Simulation summary

Q: What does PET-OMAD-S (machine-learned potential) give for beta-MoB?
A: The conventional cell volume is 81.35 Å³ and the number of formula units Z is 4.

Q: What does r2SCAN give for Fe₂AlGe [#225]?
A: The volume of the conventional unit cell (Z = 4) is 187.4 Å³.

Task: estimate the r2SCAN result for Ni₂Be₃B [#194].
Answer: cell volume (12 atoms) 93.36 Å³

Task: estimate the r2SCAN result for Al₅As₄Sb [#44] (remark: doubtful: two programs disagree under PBEsol).
Answer: unit cell volume 481.8 Å³ and number of formula units Z 2

Q: What does r2SCAN give for Sc₂Fe₅GeB₂ [#127]?
A: The volume of the unit cell is 236.2 Å³ and the number of atoms in the cell is 20.

Q: What does PBEsol give for CoAu₂PdIn [#156]?
A: The unit-cell volume is 87.11 Å³ and the number of atoms in the cell is 5.

Q: What does HSE06 give for Ag₂PdO₂ [#71]?
A: The conventional cell volume is 139.7 Å³ and the number of atoms in the cell is 10.

Task: estimate the r2SCAN result for CaLaNiN₂ [#62].
Answer: cell volume V (20 atoms) 327.6 Å³

Q: What does r2SCAN give for MoPtSi [#62]?
A: The unit-cell volume (12 atoms) is 173.2 Å³ and the volume per atom is 14.43 Å³.

Task: estimate the PBEsol result for LaRhSi₂ [#63].
Answer: unit-cell volume 301.1 Å³ and number of formula units Z 4

Q: What does r2SCAN+rVV10 give for Chevrel-phase ThMo₆S₈?
A: The cell volume V (hexagonal axes, 45 atoms) is 814.9 Å³ and the volume per atom is 18.11 Å³.

Task: estimate the PET-MAD-S 1.6 (machine-learned potential) result for In₆PSb₃As₂ [#5].
Answer: unit cell volume (Z = 2) 743.4 Å³ and volume per atom 30.98 Å³

Task: estimate the r2SCAN result for Ba3In [P63/mmc].
Answer: unit cell volume 359.0 Å³, number of atoms in the cell 8 and volume per atom 44.87 Å³

Task: estimate the PBEsol result for Sc₄BiSe₃ [#13].
Answer: conventional cell volume (Z = 2) 339.8 Å³

Q: What does PBE give for Ti [Fm-3m]?
A: The unit cell volume (4 atoms) is 69.36 Å³.

Task: estimate the MACE-MPA-0 (machine-learned potential) result for Cd₃MnO₄ [#221].
Answer: cell volume V (Z = 1) 105.2 Å³ and volume per atom 13.16 Å³

Q: What does r2SCAN give for Ta₄NiAl [#124]?
A: The volume of the unit cell (12 atoms) is 196.2 Å³.

Task: estimate the GFN1-xTB (tight binding) result for Ge₇Sn [#156].
Answer: conventional cell volume 201.8 Å³ and number of formula units Z 1

Q: What does PBE give for TaNb₃Se₆ [#6]?
A: The unit cell volume (10 atoms) is 206.4 Å³.

Q: What does PBEsol give for In₂AlF₆ [#12]?
A: The volume of the conventional unit cell (18 atoms) is 250.3 Å³.

Q: What does HSE06+D3 give for LuAl₂Te₂S₂ [#166]?
A: The conventional cell volume (hexagonal axes, Z = 6) is 1120 Å³.

Task: estimate the r2SCAN result for In₃GaP₄ [#160].
Answer: conventional cell volume (hexagonal axes) 584.6 Å³ and number of formula units Z 3

Q: What does vdW-DF2 give for D022 TiAl₃?
A: The unit cell volume (8 atoms) is 130.6 Å³.

Task: estimate the MACE-MPA-0 (machine-learned potential) result for NbSi2C3 [Cmc21].
Answer: volume of the conventional unit cell 280.2 Å³ and number of atoms in the cell 24

Task: estimate the r2SCAN result for In₂Al₃Sb₄As [#160].
Answer: unit cell volume (hexagonal axes) 910.0 Å³, number of formula units Z 3 and volume per atom 30.33 Å³

Task: estimate the r2SCAN result for ZnGe2Te [P-3m1].
Answer: unit-cell volume 209.0 Å³ and number of formula units Z 2

Q: What does PBEsol give for SrRh₄P₃ [#123]?
A: The conventional cell volume (8 atoms) is 129.4 Å³ and the volume per atom is 16.17 Å³.

Q: What does vdW-DF2 give for B19 WIr?
A: The unit-cell volume (Z = 2) is 65.04 Å³.

Task: estimate the PET-OMat-S (machine-learned potential) result for SmOsGe₃ [#107].
Answer: conventional cell volume (Z = 2) 200.3 Å³

Q: What does PBEsol give for HfMoO₅ [#6]?
A: The volume of the unit cell is 94.21 Å³ and the number of atoms in the cell is 7.

Q: What does MACE-MPA-0 (machine-learned potential) give for SnHfSi₂O₈ [#47]?
A: The volume of the unit cell (12 atoms) is 122.9 Å³.

Task: estimate the r2SCAN result for Ir₂B [#58].
Answer: unit cell volume (Z = 2) 74.22 Å³